Calculated properties

## zinc indium selenide (ZnIn2Se4) (#160)
SevenNet-l3i5+D3(BJ) (machine-learned potential) results
unit cell volume (hexagonal axes): 552.3 Å³
number of formula units Z: 3